First-principles data

## CrCoP (space group Pnma, orthorhombic)
GGA-PBE results
magnetic moment: 0.00 μB per formula unit